First-principles data

## AgLiSb2F12 in R-3m
GGA-PBEsol results
unit-cell volume (hexagonal axes, 48 atoms): 830.1 Å³
volume per atom: 17.29 Å³

## InAg7O4 in R-3m
GGA-PBEsol results
volume of the unit cell (hexagonal axes, 36 atoms): 630.8 Å³

## scheelite SrWO4
RPBE results
volume of the conventional unit cell (Z = 4): 385.7 Å³
volume per atom: 16.07 Å³

## SnHfO4 in Cmmm
GGA-PBE results
unit cell volume (12 atoms): 152.2 Å³

## Ta5VPt2 in P-4m2
r2SCAN meta-GGA results
volume of the conventional unit cell (Z = 1): 134.2 Å³

## MgFeS2 in P4/mmm
r2SCAN meta-GGA results
volume of the unit cell (Z = 1): 66.72 Å³

## InGaAl2N4 in Pm
MACE-MPA-0 (machine-learned potential) results
conventional cell volume (8 atoms): 97.23 Å³

## CuMnCl4 in Cmmm
AM05 results
remark: doubtful: it relaxed to a cell whose proportions differ from the given one's by over 8%
unit cell volume: 274.2 Å³
number of formula units Z: 2

## Cd2Sn2SbAs3 in C2
r2SCAN+rVV10 results
cell volume: 472.2 Å³
number of formula units Z: 2

## Ba24MgZr5O36 in P-1
r2SCAN0 results
volume of the unit cell (Z = 1): 1194 Å³
volume per atom: 18.09 Å³

## BaSr2Au3O6 in C2/m
MACE-MPA-0 (machine-learned potential) results
unit cell volume: 515.2 Å³
number of formula units Z: 2
volume per atom: 21.47 Å³

## Ra3Ga3NbSi2O14 in P321
r2SCAN meta-GGA results
cell volume (Z = 1): 341.6 Å³